I-42d ZnSnAs2 (110) covered by R3m MoS2 (0001) / r²SCAN+rVV10 with HSE06 band edges / valence band offset (MoS2 relative to ZnSnAs2): -0.50 eV / conduction band offset (MoS2 relative to ZnSnAs2): 0.27 eV
Fm-3m ThO2(111) on Fm-3m CaS(100) / r²SCAN+rVV10 with HSE06 band edges / valence band offset (ThO2 relative to CaS): -1.72 eV / conduction band offset (ThO2 relative to CaS): 0.914 eV
F-43m BeTe (100) covered by I-42d ZnSnP2 (100), coincidence cell 2 / r²SCAN+rVV10 with HSE06 band edges (remark: not checked against measurements) / valence band offset (ZnSnP2 relative to BeTe): 0.30 eV / conduction band offset (ZnSnP2 relative to BeTe): -0.36 eV
P-4m2 AlInAs2(112) [zincblende (110)] on P-4m2 InGaP2(100) [zincblende (110)], fit 3 / r²SCAN+rVV10 with HSE06 band edges (remark: not checked against measurements) / valence band offset (AlInAs2 relative to InGaP2): 0.27 eV / conduction band offset (AlInAs2 relative to InGaP2): -0.11 eV
R-3m SrZrN2 (10-14) covered by Pnma GeS (001) / r²SCAN+rVV10 with HSE06 band edges / valence band offset (GeS relative to SrZrN2): 0.212 eV / conduction band offset (GeS relative to SrZrN2): 0.753 eV
I-42d CuGaSe2 (110) covered by P-4m2 InGaP2 (112) [zincblende (110)], coincidence cell 2 / HSE (remark: not checked against measurements) / valence band offset (InGaP2 relative to CuGaSe2): -0.10 eV / conduction band offset (InGaP2 relative to CuGaSe2): 0.33 eV
P-3m1 Cs2PtC2 (10-10) covered by Fd-3m MgAl2O4 (110) / r²SCAN+rVV10 with HSE06 band edges / valence band offset (MgAl2O4 relative to Cs2PtC2): -4.51 eV / conduction band offset (MgAl2O4 relative to Cs2PtC2): 1.24 eV
P-4m2 AlGaAs2(001) [zincblende (100)] on I-42d ZnSnP2(100), fit 2 / r²SCAN+rVV10 with dielectric-dependent hybrid r²SCAN band edges (remark: not checked against measurements) / valence band offset (AlGaAs2 relative to ZnSnP2): 0.01 eV / conduction band offset (AlGaAs2 relative to ZnSnP2): 0.08 eV
Pa-3 RuS2 (100) covered by Fm-3m MgSe (100) / r²SCAN+rVV10 with HSE06 band edges / valence band offset (MgSe relative to RuS2): -0.254 eV / conduction band offset (MgSe relative to RuS2): 0.534 eV
Pm-3m PbTiO3(100) on F-43m ZnS(100) / r²SCAN+rVV10 with HSE06 band edges / valence band offset (PbTiO3 relative to ZnS): -0.246 eV / conduction band offset (PbTiO3 relative to ZnS): -0.943 eV
Fm-3m RbBr (100) covered by R-3c AlF3 (10-14), coincidence cell 4 / r²SCAN+rVV10 with HSE06 band edges / valence band offset (AlF3 relative to RbBr): -4.53 eV / conduction band offset (AlF3 relative to RbBr): 0.855 eV
I-42d ZnGeAs2 (101) covered by I-42d ZnSnAs2 (101), coincidence cell 2 / r²SCAN+rVV10 with dielectric-dependent hybrid r²SCAN band edges (remark: not checked against measurements) / valence band offset (ZnSnAs2 relative to ZnGeAs2): 0.01 eV / conduction band offset (ZnSnAs2 relative to ZnGeAs2): -0.34 eV
R-3 MgTiO3 (0001) covered by Pnma YAlO3 (110), coincidence cell 3 / r²SCAN+rVV10 with HSE06 band edges / valence band offset (YAlO3 relative to MgTiO3): -0.348 eV / conduction band offset (YAlO3 relative to MgTiO3): 1.74 eV
Pbam PbZrO3(011) on P-3m1 CaMg2As2(0001) / r²SCAN+rVV10 with HSE06 band edges / valence band offset (PbZrO3 relative to CaMg2As2): -2.13 eV / conduction band offset (PbZrO3 relative to CaMg2As2): -0.44 eV
Fd-3m Ge (100) covered by P63/mmc TlInS2 (0001) / r²SCAN+rVV10 with HSE06 band edges / valence band offset (TlInS2 relative to Ge): -0.737 eV / conduction band offset (TlInS2 relative to Ge): -0.624 eV
Ia-3 La2O3 (110) covered by I-42d ZnSiAs2 (110) / r²SCAN+rVV10 with HSE06 band edges / valence band offset (ZnSiAs2 relative to La2O3): 2.83 eV / conduction band offset (ZnSiAs2 relative to La2O3): -0.39 eV